We ran r2SCAN + spin-orbit coupling on electrons as charge carriers in NbSeBr3 (space group P2/c) (remark: The undoped crystal's own electrons and holes change the coefficient by 10 μV/K or more up to 10¹⁹ per cm³ at 900 K, and the second set's often at heavier doping and lower temperature too. Those values hang on the gap, and on giving electrons and holes the same relaxation time. r2SCAN usually makes a gap too narrow. HSE06 gives these bands a gap of 1.68 eV) and found that its Seebeck coefficient (1e+18 cm⁻³ doping, 300 K) is -596 μV K⁻¹, its Seebeck coefficient (1e+19 cm⁻³ doping, 300 K) is -399 μV K⁻¹, its Seebeck coefficient (1e+20 cm⁻³ doping, 300 K) is -214 μV K⁻¹ and its Seebeck coefficient (1e+21 cm⁻³ doping, 300 K) is -70 μV K⁻¹. When electrons as charge carriers in LiHF2 (space group R-3m) is calculated with r2SCAN + spin-orbit coupling, the Seebeck coefficient (1e+18 cm⁻³ doping, 300 K) is -456 μV K⁻¹, the Seebeck coefficient (1e+19 cm⁻³ doping, 300 K) is -262 μV K⁻¹, the Seebeck coefficient (1e+20 cm⁻³ doping, 300 K) is -97 μV K⁻¹ and the Seebeck coefficient (1e+21 cm⁻³ doping, 300 K) is -23 μV K⁻¹. When holes in ZnBeS2 (space group Pmc21) is calculated with HSE06 + spin-orbit coupling, the Seebeck coefficient (1e+18 cm⁻³ doping, 300 K) is 475 μV K⁻¹, the Seebeck coefficient (1e+19 cm⁻³ doping, 300 K) is 281 μV K⁻¹, the Seebeck coefficient (1e+20 cm⁻³ doping, 300 K) is 115 μV K⁻¹ and the Seebeck coefficient (1e+21 cm⁻³ doping, 300 K) is 48 μV K⁻¹. We ran HSE06 + spin-orbit coupling on electrons as charge carriers in Cu4TiSe4 (space group I-42m) and found that its Seebeck coefficient (1e+18 cm⁻³ doping, 300 K) is -595 μV K⁻¹, its Seebeck coefficient (1e+19 cm⁻³ doping, 300 K) is -397 μV K⁻¹, its Seebeck coefficient (1e+20 cm⁻³ doping, 300 K) is -207 μV K⁻¹ and its Seebeck coefficient (1e+21 cm⁻³ doping, 300 K) is -66 μV K⁻¹. When holes in ZrRhP (space group Pnma) is calculated with r2SCAN + spin-orbit coupling (remark: The undoped crystal's own electrons and holes change the coefficient by 10 μV/K or more up to 10²¹ per cm³ at 300 K, up to 10²¹ at 600 K and up to 10²¹ at 900 K, and the second set's often at heavier doping and lower temperature too. Those values, of which some even have their sign reversed, hang on the overlap, and on giving electrons and holes the same relaxation time. r2SCAN can close a real gap. HSE06 gives these bands no gap), the Seebeck coefficient (1e+18 cm⁻³ doping, 300 K) is 23 μV K⁻¹, the Seebeck coefficient (1e+19 cm⁻³ doping, 300 K) is 26 μV K⁻¹, the Seebeck coefficient (1e+20 cm⁻³ doping, 300 K) is 48 μV K⁻¹ and the Seebeck coefficient (1e+21 cm⁻³ doping, 300 K) is 57 μV K⁻¹. We ran r2SCAN + spin-orbit coupling on holes in Sc4GeTe4 (space group C2/m) (remark: The undoped crystal's own electrons and holes change the coefficient by 10 μV/K or more up to 10²⁰ per cm³ at 300 K, up to 10²⁰ at 600 K and up to 10²⁰ at 900 K, and the second set's often at heavier doping and lower temperature too. Those values, of which some even have their sign reversed, hang on the overlap, and on giving electrons and holes the same relaxation time. r2SCAN can close a real gap. HSE06 gives these bands no gap) and found that its Seebeck coefficient (1e+18 cm⁻³ doping, 300 K) is -20 μV K⁻¹, its Seebeck coefficient (1e+19 cm⁻³ doping, 300 K) is -20 μV K⁻¹, its Seebeck coefficient (1e+20 cm⁻³ doping, 300 K) is -17 μV K⁻¹ and its Seebeck coefficient (1e+21 cm⁻³ doping, 300 K) is 16 μV K⁻¹. When electrons as charge carriers in Y2P4O13 (space group C222_1) is calculated with HSE06 + spin-orbit coupling, the Seebeck coefficient (1e+18 cm⁻³ doping, 300 K) is -416 μV K⁻¹, the Seebeck coefficient (1e+19 cm⁻³ doping, 300 K) is -224 μV K⁻¹ and the Seebeck coefficient (1e+20 cm⁻³ doping, 300 K) is -75 μV K⁻¹. When electrons as charge carriers in Ba2LaBiO6 (space group C2/m) is calculated with HSE06 + spin-orbit coupling, the Seebeck coefficient (1e+18 cm⁻³ doping, 300 K) is -393 μV K⁻¹, the Seebeck coefficient (1e+19 cm⁻³ doping, 300 K) is -204 μV K⁻¹, the Seebeck coefficient (1e+20 cm⁻³ doping, 300 K) is -82 μV K⁻¹ and the Seebeck coefficient (1e+21 cm⁻³ doping, 300 K) is -33 μV K⁻¹. When holes in the valence band of NbIrSi (space group Pnma) is calculated with r2SCAN + spin-orbit coupling (remark: The undoped crystal's own electrons and holes change the coefficient by 10 μV/K or more up to 10²¹ per cm³ at 300 K, up to 10²¹ at 600 K and up to 10²¹ at 900 K, and the second set's often at heavier doping and lower temperature too. Those values, of which some even have their sign reversed, hang on the overlap, and on giving electrons and holes the same relaxation time. HSE06 gives these bands no gap), the Seebeck coefficient (1e+18 cm⁻³ doping, 300 K) is 0 μV K⁻¹, the Seebeck coefficient (1e+19 cm⁻³ doping, 300 K) is 0 μV K⁻¹, the Seebeck coefficient (1e+20 cm⁻³ doping, 300 K) is -1 μV K⁻¹ and the Seebeck coefficient (1e+21 cm⁻³ doping, 300 K) is -2 μV K⁻¹. We ran HSE06 + spin-orbit coupling on holes in the valence band of BaLaAgO3 (space group P2_1/m) and found that its Seebeck coefficient (1e+18 cm⁻³ doping, 300 K) is 769 μV K⁻¹, its Seebeck coefficient (1e+19 cm⁻³ doping, 300 K) is 571 μV K⁻¹, its Seebeck coefficient (1e+20 cm⁻³ doping, 300 K) is 372 μV K⁻¹ and its Seebeck coefficient (1e+21 cm⁻³ doping, 300 K) is 170 μV K⁻¹. When electrons as charge carriers in YGaTe3 (space group Ama2) is calculated with r2SCAN + spin-orbit coupling (remark: The undoped crystal's own electrons and holes change the coefficient by 10 μV/K or more up to 10¹⁸ per cm³ at 600 K and up to 10¹⁹ at 900 K, and the second set's often at heavier doping and lower temperature too. Those values hang on the gap, and on giving electrons and holes the same relaxation time. r2SCAN usually makes a gap too narrow. HSE06 gives these bands a gap of 0.84 eV), the Seebeck coefficient (1e+18 cm⁻³ doping, 300 K) is -355 μV K⁻¹, the Seebeck coefficient (1e+19 cm⁻³ doping, 300 K) is -170 μV K⁻¹, the Seebeck coefficient (1e+20 cm⁻³ doping, 300 K) is -54 μV K⁻¹ and the Seebeck coefficient (1e+21 cm⁻³ doping, 300 K) is -31 μV K⁻¹. When holes in the valence band of AlTa3(PO4)6 (space group R3) is calculated with HSE06 + spin-orbit coupling (remark: The holes are so heavy that they may hop rather than move in bands, which the calculation assumes), the Seebeck coefficient (1e+18 cm⁻³ doping, 300 K) is 709 μV K⁻¹, the Seebeck coefficient (1e+19 cm⁻³ doping, 300 K) is 511 μV K⁻¹, the Seebeck coefficient (1e+20 cm⁻³ doping, 300 K) is 317 μV K⁻¹ and the Seebeck coefficient (1e+21 cm⁻³ doping, 300 K) is 146 μV K⁻¹. We ran r2SCAN + spin-orbit coupling on electrons as charge carriers in ZnAlSbTe (space group R3m) and found that its Seebeck coefficient (1e+18 cm⁻³ doping, 300 K) is -260 μV K⁻¹, its Seebeck coefficient (1e+19 cm⁻³ doping, 300 K) is -111 μV K⁻¹, its Seebeck coefficient (1e+20 cm⁻³ doping, 300 K) is -119 μV K⁻¹ and its Seebeck coefficient (1e+21 cm⁻³ doping, 300 K) is -57 μV K⁻¹. When electrons as charge carriers in ZrTi2Ni9 (space group R-3m) is calculated with HSE06 + spin-orbit coupling, the Seebeck coefficient (1e+18 cm⁻³ doping, 300 K) is -5 μV K⁻¹, the Seebeck coefficient (1e+19 cm⁻³ doping, 300 K) is -5 μV K⁻¹, the Seebeck coefficient (1e+20 cm⁻³ doping, 300 K) is -5 μV K⁻¹ and the Seebeck coefficient (1e+21 cm⁻³ doping, 300 K) is -5 μV K⁻¹. We ran HSE06 + spin-orbit coupling on holes in the valence band of CaGa2SnO6 (space group R-3) and found that its Seebeck coefficient (1e+18 cm⁻³ doping, 300 K) is 817 μV K⁻¹, its Seebeck coefficient (1e+19 cm⁻³ doping, 300 K) is 619 μV K⁻¹, its Seebeck coefficient (1e+20 cm⁻³ doping, 300 K) is 421 μV K⁻¹ and its Seebeck coefficient (1e+21 cm⁻³ doping, 300 K) is 226 μV K⁻¹. When holes in the valence band of Al7S10 (space group R32) is calculated with HSE06 + spin-orbit coupling, the Seebeck coefficient (1e+18 cm⁻³ doping, 300 K) is 696 μV K⁻¹, the Seebeck coefficient (1e+19 cm⁻³ doping, 300 K) is 497 μV K⁻¹, the Seebeck coefficient (1e+20 cm⁻³ doping, 300 K) is 297 μV K⁻¹ and the Seebeck coefficient (1e+21 cm⁻³ doping, 300 K) is 85 μV K⁻¹. When electrons as charge carriers in Ca3BN3 (space group P4/mmm) is calculated with r2SCAN + spin-orbit coupling (remark: The undoped crystal's own electrons and holes change the coefficient by 10 μV/K or more up to 10¹⁸ per cm³ at 900 K, and the second set's often at heavier doping and lower temperature too. Those values hang on the gap, and on giving electrons and holes the same relaxation time. r2SCAN usually makes a gap too narrow. HSE06 gives these bands a gap of 1.32 eV), the Seebeck coefficient (1e+18 cm⁻³ doping, 300 K) is -379 μV K⁻¹, the Seebeck coefficient (1e+19 cm⁻³ doping, 300 K) is -192 μV K⁻¹, the Seebeck coefficient (1e+20 cm⁻³ doping, 300 K) is -59 μV K⁻¹ and the Seebeck coefficient (1e+21 cm⁻³ doping, 300 K) is -47 μV K⁻¹. We ran HSE06 + spin-orbit coupling on electrons in Al2(SO4)(OH)3Cl·6H2O (space group C2/c) and found that its Seebeck coefficient (1e+18 cm⁻³ doping, 300 K) is -403 μV K⁻¹, its Seebeck coefficient (1e+19 cm⁻³ doping, 300 K) is -212 μV K⁻¹ and its Seebeck coefficient (1e+20 cm⁻³ doping, 300 K) is -68 μV K⁻¹. When holes in the valence band of BaLa2Ti3O10 (space group Cmcm) is calculated with HSE06 + spin-orbit coupling, the Seebeck coefficient (1e+18 cm⁻³ doping, 300 K) is 687 μV K⁻¹, the Seebeck coefficient (1e+19 cm⁻³ doping, 300 K) is 489 μV K⁻¹, the Seebeck coefficient (1e+20 cm⁻³ doping, 300 K) is 294 μV K⁻¹ and the Seebeck coefficient (1e+21 cm⁻³ doping, 300 K) is 126 μV K⁻¹. We ran HSE06 + spin-orbit coupling on electrons as charge carriers in K2O2 (space group Cmce) and found that its Seebeck coefficient (1e+18 cm⁻³ doping, 300 K) is -574 μV K⁻¹, its Seebeck coefficient (1e+19 cm⁻³ doping, 300 K) is -377 μV K⁻¹, its Seebeck coefficient (1e+20 cm⁻³ doping, 300 K) is -190 μV K⁻¹ and its Seebeck coefficient (1e+21 cm⁻³ doping, 300 K) is -51 μV K⁻¹. When electrons as charge carriers in C8H8BF2LiN2O4 (space group P2_1/m) is calculated with r2SCAN + spin-orbit coupling (remark: The electrons are so heavy that they may hop rather than move in bands, which the calculation assumes), the Seebeck coefficient (1e+18 cm⁻³ doping, 300 K) is -761 μV K⁻¹, the Seebeck coefficient (1e+19 cm⁻³ doping, 300 K) is -563 μV K⁻¹, the Seebeck coefficient (1e+20 cm⁻³ doping, 300 K) is -363 μV K⁻¹ and the Seebeck coefficient (1e+21 cm⁻³ doping, 300 K) is -156 μV K⁻¹. We ran r2SCAN + spin-orbit coupling on holes in the valence band of LaPt2B (space group P6_222) (remark: The undoped crystal's own electrons and holes change the coefficient by 10 μV/K or more up to 10²¹ per cm³ at 300 K, up to 10²¹ at 600 K and up to 10²¹ at 900 K, and the second set's often at heavier doping and lower temperature too. Those values, of which some even have their sign reversed, hang on the overlap, and on giving electrons and holes the same relaxation time. r2SCAN can close a real gap. HSE06 gives these bands no gap) and found that its Seebeck coefficient (1e+18 cm⁻³ doping, 300 K) is 0 μV K⁻¹, its Seebeck coefficient (1e+19 cm⁻³ doping, 300 K) is 0 μV K⁻¹, its Seebeck coefficient (1e+20 cm⁻³ doping, 300 K) is 0 μV K⁻¹ and its Seebeck coefficient (1e+21 cm⁻³ doping, 300 K) is 0 μV K⁻¹. We ran r2SCAN + spin-orbit coupling on holes in layered LiRhO2 (space group R-3m) and found that its Seebeck coefficient (1e+18 cm⁻³ doping, 300 K) is 799 μV K⁻¹, its Seebeck coefficient (1e+19 cm⁻³ doping, 300 K) is 600 μV K⁻¹, its Seebeck coefficient (1e+20 cm⁻³ doping, 300 K) is 402 μV K⁻¹ and its Seebeck coefficient (1e+21 cm⁻³ doping, 300 K) is 210 μV K⁻¹. We ran r2SCAN + spin-orbit coupling on electrons in monoclinic CoSb2 (space group P21/c) (remark: The undoped crystal's own electrons and holes change the coefficient by 10 μV/K or more up to 10²¹ per cm³ at 300 K, up to 10²¹ at 600 K and up to 10²¹ at 900 K, and the second set's often at heavier doping and lower temperature too. Those values, of which some even have their sign reversed, hang on the overlap, and on giving electrons and holes the same relaxation time. HSE06 gives these bands no gap) and found that its Seebeck coefficient (1e+18 cm⁻³ doping, 300 K) is 1 μV K⁻¹, its Seebeck coefficient (1e+19 cm⁻³ doping, 300 K) is -2 μV K⁻¹, its Seebeck coefficient (1e+20 cm⁻³ doping, 300 K) is -31 μV K⁻¹ and its Seebeck coefficient (1e+21 cm⁻³ doping, 300 K) is -70 μV K⁻¹. We ran r2SCAN + spin-orbit coupling on electrons as charge carriers in SnP3O9 (space group P312) and found that its Seebeck coefficient (1e+18 cm⁻³ doping, 300 K) is -525 μV K⁻¹, its Seebeck coefficient (1e+19 cm⁻³ doping, 300 K) is -329 μV K⁻¹, its Seebeck coefficient (1e+20 cm⁻³ doping, 300 K) is -150 μV K⁻¹ and its Seebeck coefficient (1e+21 cm⁻³ doping, 300 K) is -24 μV K⁻¹. When holes in SrO2 (space group C2/c) is calculated with HSE06 + spin-orbit coupling, the Seebeck coefficient (1e+18 cm⁻³ doping, 300 K) is 767 μV K⁻¹, the Seebeck coefficient (1e+19 cm⁻³ doping, 300 K) is 569 μV K⁻¹, the Seebeck coefficient (1e+20 cm⁻³ doping, 300 K) is 372 μV K⁻¹ and the Seebeck coefficient (1e+21 cm⁻³ doping, 300 K) is 184 μV K⁻¹. We ran r2SCAN + spin-orbit coupling on holes in the valence band of HfP2 (space group Pnma) (remark: The undoped crystal's own electrons and holes change the coefficient by 10 μV/K or more up to 10²¹ per cm³ at 300 K, up to 10²¹ at 600 K and up to 10²¹ at 900 K, and the second set's often at heavier doping and lower temperature too. Those values, of which some even have their sign reversed, hang on the overlap, and on giving electrons and holes the same relaxation time. r2SCAN can close a real gap. HSE06 gives these bands no gap) and found that its Seebeck coefficient (1e+18 cm⁻³ doping, 300 K) is 0 μV K⁻¹, its Seebeck coefficient (1e+19 cm⁻³ doping, 300 K) is 0 μV K⁻¹, its Seebeck coefficient (1e+20 cm⁻³ doping, 300 K) is 0 μV K⁻¹ and its Seebeck coefficient (1e+21 cm⁻³ doping, 300 K) is 1 μV K⁻¹. We ran HSE06 + spin-orbit coupling on holes in the valence band of RbLiS (space group P4/nmm) and found that its Seebeck coefficient (1e+18 cm⁻³ doping, 300 K) is 591 μV K⁻¹, its Seebeck coefficient (1e+19 cm⁻³ doping, 300 K) is 396 μV K⁻¹, its Seebeck coefficient (1e+20 cm⁻³ doping, 300 K) is 222 μV K⁻¹ and its Seebeck coefficient (1e+21 cm⁻³ doping, 300 K) is 105 μV K⁻¹. We ran r2SCAN + spin-orbit coupling on electrons as charge carriers in PdPt3Se8 (space group R-3m) (remark: The undoped crystal's own electrons and holes change the coefficient by 10 μV/K or more up to 10²⁰ per cm³ at 300 K, up to 10²⁰ at 600 K and up to 10²⁰ at 900 K, and the second set's often at heavier doping and lower temperature too. Those values hang on the overlap, and on giving electrons and holes the same relaxation time. r2SCAN can close a real gap. HSE06 gives these bands a gap of 0.06 eV) and found that its Seebeck coefficient (1e+18 cm⁻³ doping, 300 K) is -23 μV K⁻¹, its Seebeck coefficient (1e+19 cm⁻³ doping, 300 K) is -27 μV K⁻¹, its Seebeck coefficient (1e+20 cm⁻³ doping, 300 K) is -55 μV K⁻¹ and its Seebeck coefficient (1e+21 cm⁻³ doping, 300 K) is -26 μV K⁻¹. When holes in the valence band of LaAuSb2 (space group P4/nmm) is calculated with HSE06 + spin-orbit coupling, the Seebeck coefficient (1e+21 cm⁻³ doping, 300 K) is -24 μV K⁻¹. When holes in the valence band of β-Lu2Si2O7 is calculated with r2SCAN + spin-orbit coupling, the Seebeck coefficient (1e+18 cm⁻³ doping, 300 K) is 720 μV K⁻¹, the Seebeck coefficient (1e+19 cm⁻³ doping, 300 K) is 522 μV K⁻¹, the Seebeck coefficient (1e+20 cm⁻³ doping, 300 K) is 328 μV K⁻¹ and the Seebeck coefficient (1e+21 cm⁻³ doping, 300 K) is 162 μV K⁻¹. When electrons in Be(OH)2 (space group P212121) is calculated with HSE06 + spin-orbit coupling, the Seebeck coefficient (1e+18 cm⁻³ doping, 300 K) is -413 μV K⁻¹, the Seebeck coefficient (1e+19 cm⁻³ doping, 300 K) is -221 μV K⁻¹ and the Seebeck coefficient (1e+20 cm⁻³ doping, 300 K) is -73 μV K⁻¹.